DFT results

At the r2SCAN with HSE06 band edges level, S on Cl's site in Ca2VO4Cl (space group Pbcm) (in the growth that favours it most) shows a defect formation energy at the valence band maximum (q = +3) of -2.34 eV, a defect formation energy at the valence band maximum (q = +2) of -1.63 eV, a defect formation energy at the valence band maximum (q = +1) of -0.57 eV, a defect formation energy at the valence band maximum (q = 0) of 1.18 eV and a defect formation energy at the valence band maximum (q = -1) of 3.90 eV.
According to r2SCAN + spin-orbit coupling, Y3Ag3TeS8 (space group R-3m) has a ratio of a-axis electrical conductivity to relaxation time at 900 K without doping of 0.00079 ×10¹⁸ per Ω m s and a ratio of c-axis electrical conductivity to relaxation time at 900 K without doping of 0.00051 ×10¹⁸ per Ω m s.
According to r2SCAN + spin-orbit coupling, n-type conduction in Cu$_{2}$In$_{2}$SiS$_{6}$ (space group #9) (remark: The undoped crystal's own electrons and holes change the coefficient by 10 μV/K or more up to 10¹⁸ per cm³ at 900 K, and the second set's often at heavier doping and lower temperature too. Those values hang on the gap, and on giving electrons and holes the same relaxation time. r2SCAN usually makes a gap too narrow. HSE06 gives these bands a gap of 1.69 eV) has a thermopower at 300 K for a doping level of 1e+18 cm⁻³ of -302 uV/K, a thermopower at 300 K for a doping level of 1e+19 cm⁻³ of -129 uV/K and a thermopower at 300 K for a doping level of 1e+20 cm⁻³ of -37 uV/K.
At the r2SCAN shifted to the HSE06 gap level, HgIrF$_{6}$ (space group #148) shows a refractive index at 589 nm (E ⊥ c) of 1.89 and a n$_{c}$(589 nm) of 2.06.
At the r2SCAN+U shifted to the HSE06 gap level, BiNiV$_{2}$O$_{8}$ (space group #164) shows a calculated blueshift of the absorption onset from the bandgap of 1.18 eV, an optical absorption edge at 10 μm⁻¹ (direct transitions only) of 2.44 eV, a coefficient of direct absorption for 589 nm light of 0.88 per μm and an ideal solar cell efficiency for a 0.5 μm thick absorber with direct absorption only of 7.5 %.
At the r2SCAN meta-GGA level, V$_{6}$MoSi (space group #200) shows a C$_{11}$ of 307 GPa, a C$_{12}$ of 155 GPa and a C$_{44}$ of 73.7 GPa.
According to r2SCAN meta-GGA, Nb2V3Mo3 (space group Immm) has an absorption cross section per particle volume (C$_{abs}$/V) for a small sphere immersed in water, 400 to 700 nm of 11 μm²/μm³ and an absorption cross section per particle volume (C$_{abs}$/V) for a small sphere immersed in water, 700 to 1350 nm of 3.6 μm²/μm³.
According to HSE06 hybrid DFT, KSmTe2 (space group R-3m) has an intrinsic S$_{aa}$(900 K) of -37 uV/K and a Seebeck coefficient along c at zero doping and T = 900 K of -776 uV/K.
According to r2SCAN shifted to the HSE06 gap, CsRbBi2O4 (space group C2) has a refractive index extrapolated to infinite wavelength of 1.95, a high-frequency dielectric constant ε$_{∞}$ of 3.81, a 589 nm refractive index of 2.02, a Δn(λ → ∞) of 0.161, a birefringence Δn at 589 nm of 0.189 and an Abbe number of 19.
According to TASK, the (100) facet of CaNi$_{3}$Sb$_{2}$ (space group #12) (21.3 Å film) has a near-Fermi-level density of states (DOS, window half-width ≈ 0.2 eV) of 0.624 states/eV per atom.
According to r2SCAN meta-GGA, LaMg$_{2}$ (space group #194) has an unscreened plasma frequency of 2.43 eV, a root-mean-square Fermi velocity of 2.56 ×10⁵ m/s, a ρ$_{0λ}$ product of 24.7 ×10⁻¹⁶ Ω m², a lowest free-carrier plasma energy of 2.16 eV, an ω$_{p}$,max of 2.55 eV and a ρλ product along the best axis of 23.5 ×10⁻¹⁶ Ω m².
At the r2SCAN meta-GGA level, CaPd$_{2}$Sn (space group #166) shows a magnitude of C$_{Q}$(Pd) of 140 MHz, a maximum palladium nuclear quadrupole resonance (NQR) frequency of 42.1 MHz, an EFG V$_{zz}$ (Sn) of 21.3 ×10²¹ V/m² and a Sn quadrupolar asymmetry parameter η$_{Q}$ of 0.00.
At the r2SCAN meta-GGA level, Cu$_{3}$Au$_{4}$Ga$_{2}$ (space group #12) shows a copper 3d occupation number per atom of 9.8, a normalized first moment of the occupied Cu 3d projected density of states about E$_{F}$ of -2.84 eV, a gold 5d occupation number per atom of 9.7, a normalized first moment of the occupied Au 5d projected density of states about E$_{F}$ of -5.24 eV, a gallium 4s occupation number per atom of 1.4 and a normalized first moment of the occupied Ga 4s projected density of states about E$_{F}$ of -7.07 eV.
At the HSE06 hybrid DFT level, Sr2CaTi3O9 (space group P4/mmm) shows a calculated band gap of 3.35 eV.
According to r2SCAN meta-GGA, La$_{2}$O$_{2}$(SeO$_{4}$) (space group #15) (at 300 K) has a phonon thermal conductivity of 3.7 W/mK, a monoisotopic lattice thermal conductivity of 3.7 W/mK, a lattice thermal conductivity of a polycrystal with 100 nm grains of 2.9 W/mK, a thermal diffusivity due to phonons of 1.7 mm²/s, an isochoric volumetric heat capacity of 2.25 MJ/(m³ K) and a C$_{v}$-weighted anharmonic phonon linewidth as % of frequency of 2.1.
At the r2SCAN meta-GGA level, ZnSc$_{6}$S$_{4}$ (space group #12) shows a crystal density of 3.65 g cm⁻³, an energy relative to the most stable decomposition products of 85 meV/atom, a cohesive energy of 4.95 eV/atom and a Fermi-level density of states of 0.47 per eV per atom.